DFT results

Formula & Space group & Theory & Remark & Result \\
\hline
Mo2 Ta1 & I4/mmm & EAM (force field) & - & unit cell volume (Z = 2) 97.77 Å³ \\
Hg2STe & P3m1 & AM05 & - & unit cell volume 122.2 Å³; number of formula units Z 1; volume per atom 30.55 Å³ \\
Y8FeSb3Te2Se2 & C2/m & r²SCAN & - & unit cell volume 885.3 Å³; number of atoms in the cell 32; volume per atom 27.67 Å³ \\
alpha-Mg3Bi2 & P-3m1 & PET-OMAD-S (machine-learned potential) & - & unit cell volume 137.8 Å³; number of formula units Z 1 \\
InGaSb2 & P3m1 & GGA-PBE & - & unit cell volume 134.7 Å³; number of formula units Z 1 \\
ordered Sn0.9Si0.1 & I-4 & r²SCAN & - & unit cell volume 670.9 Å³; number of atoms in the cell 20; volume per atom 33.55 Å³ \\
Ca3 Ge4 Ir4 & I-43m & r²SCAN & - & unit cell volume 436.0 Å³; number of atoms in the cell 22 \\
B2 LaAg & - & GGA-PBE & - & unit cell volume (2 atoms) 56.33 Å³; volume per atom 28.17 Å³ \\
Ba2 O6 Pa1 Y1 & Fm-3m & PET-MAD-S 1.6 (machine-learned potential) & - & unit cell volume 680.2 Å³; number of atoms in the cell 40 \\
Mg1 Ru1 & P4/mmm & GGA-PBE & - & unit cell volume (2 atoms) 31.13 Å³ \\
GdCu8Mg3Si4PTe3Se12 & Pm & HSEsol & - & unit cell volume (Z = 1) 726.7 Å³ \\
NiCN2 & Cmcm & GGA-PBEsol & - & unit cell volume 147.5 Å³; number of atoms in the cell 16 \\
Ba7 Ca8 O16 Sn1 & Pmn21 & r²SCAN0 & - & unit cell volume (Z = 2) 1107 Å³ \\
C15b ZrNi5 & - & GGA-PBE & - & unit cell volume 301.4 Å³; number of atoms in the cell 24 \\
Ti4Nb5 & P-3m1 & GGA-PBEsol & - & unit cell volume (9 atoms) 152.4 Å³ \\
Mn3 Ni12 Ta1 & P4/mmm & r²SCAN & - & unit cell volume 182.6 Å³; number of atoms in the cell 16; volume per atom 11.41 Å³ \\
Al1 Dy1 Fe1 & Amm2 & GGA-PBE & - & unit cell volume 432.2 Å³; number of atoms in the cell 24 \\
MoSSe & P-6m2 & GFN1-xTB (tight binding) & doubtful: it relaxed to a cell whose proportions differ from the given one's by over 8% & unit cell volume 113.9 Å³; number of formula units Z 2 \\
Li4PmHo3Se8 & R-3m & r²SCAN & - & unit cell volume (hexagonal axes, 48 atoms) 1118 Å³ \\
O6 Se1 W1 & P6/mmm & GGA-PBEsol & - & unit cell volume 346.1 Å³; number of atoms in the cell 24 \\
Mo3 Nb1 Se7 Te1 & P3m1 & rev-vdW-DF2 & - & unit cell volume (Z = 1) 256.4 Å³ \\
F6 Fr2 Rb1 Yb1 & Fm-3m & r²SCAN & - & unit cell volume 898.0 Å³; number of atoms in the cell 40; volume per atom 22.45 Å³ \\
Hf1 Mg2 N4 Zr1 & P2/m & r²SCAN & - & unit cell volume (8 atoms) 90.72 Å³ \\
F3 W1 & Pm-3m & r²SCAN+U+rVV10 & - & unit cell volume 70.00 Å³; number of atoms in the cell 4 \\
Cl2 F1 H1 K1 V1 & Pmmm & SevenNet-0 (machine-learned potential) & - & unit cell volume (6 atoms) 124.6 Å³ \\
Bi2 La4 O3 & P42/nnm & r²SCAN+rVV10 & - & unit cell volume 448.2 Å³; number of formula units Z 2 \\
Ge3 Si1 & R3m & DFT-LDA & - & unit cell volume (hexagonal axes) 254.4 Å³; number of formula units Z 3 \\
Ga1 In1 O4 Zn1 & R3m & GGA-PBE & - & unit cell volume (hexagonal axes) 254.2 Å³; number of formula units Z 3 \\
Ba3MgO & Pm-3m & r²SCAN & - & unit cell volume (Z = 1) 175.0 Å³ \\
Ag1 F6 Na1 Ti1 & P312 & r²SCAN & - & unit cell volume 131.0 Å³; number of formula units Z 1; volume per atom 14.56 Å³ \\
α-AuTi3 & Pm-3m & MS-B86bl & - & unit cell volume (Z = 1) 66.93 Å³ \\
Ni14 Pt1 Rh1 & Amm2 & r²SCAN & - & unit cell volume (32 atoms) 358.7 Å³; volume per atom 11.21 Å³ \\